Simulation summary

Na₃VSeS₃ in Cc by at 0 K, r²SCAN+rVV10 → maximum r_ij^S 10.68 pm/V, maximum clamped electro-optic figure of merit n³r 141.9 pm/V, clamped n³r/ε in the optimal direction (ε parallel to the applied field) 12.79 pm/V